| crystal | symmetry | case | theory | remark | result |
|---|---|---|---|---|---|
| CoNi3Si8 | Cmmm | - | SOGGA | - | mean density of states in a window of roughly ±0.4 eV centred on E_F 0.198 states/eV per atom |
| Pd2Sn3 | P63/mmc | Ag_Pd, 1 in every 12 substituted | HSE06 hybrid DFT | - | mean density of states in a window of roughly ±0.4 eV centred on E_F 0.297 states/eV per atom |
| Ta3Sc2S6 | R32 | - | HSE06 hybrid DFT | - | mean density of states in a window of roughly ±0.4 eV centred on E_F 0.524 states/eV per atom |
| Sc5Ga3 | C2/m | Lu_Sc (site 3 of 4), 1 in every 20 substituted | HSE06 hybrid DFT | - | mean density of states in a window of roughly ±0.4 eV centred on E_F 0.542 states/eV per atom |
| ScPdAuAg | I-4m2 | - | HSEsol | - | mean density of states in a window of roughly ±0.4 eV centred on E_F 0.326 states/eV per atom |
| Nb4Mo8IrRh3 | Cm | +3% biaxial strain in the (001) plane | BLYP | - | mean density of states in a window of roughly ±0.4 eV centred on E_F 1.158 states/eV per atom |
| Fe2CoMn3 | P2/m | under 12 GPa pressure | BLYP | - | mean density of states in a window of roughly ±0.4 eV centred on E_F 1.249 states/eV per atom; maximum spin magnetic moment on a single atom 1.014 Bohr magnetons |
| ordered PtSe1.75Te0.25 | P3m1 | Cl_Se (site 1 of 7), 1 in every 21 substituted | r2SCAN+D3(BJ) | - | mean density of states in a window of roughly ±0.4 eV centred on E_F 0.290 states/eV per atom |
| TiIrGa5 | P4/mmm | Sn substituting for Ga (11-fold site), 1 in 20 | HSE06 hybrid DFT | doubtful: the cells may differ in a second way, such as a distortion that only some of them made, so their differences needn't come from the stated change | mean density of states in a window of roughly ±0.4 eV centred on E_F 0.245 states/eV per atom |
| YRuP | P-62m | neutral H_i, 27-atom supercell | DFT-LDA | - | mean density of states in a window of roughly ±0.4 eV centred on E_F 0.371 states/eV per atom |